Q: What does r2SCAN+rVV10 give for K2PtBr6 (C2/m, #12)?
A: The calculated electronic band gap is 1.4 eV.